{"compound": "wolframite-type ScTaO4", "system": "O(1s) photoemission peak", "method": "HSE", "binding energy from the valence band top [eV]": 526.32}
{"compound": "BaAgTeF", "space_group": "P4/nmm", "system": "Ba 3d5/2 core level", "method": "HSE", "binding energy from the valence band top [eV]": 775.85}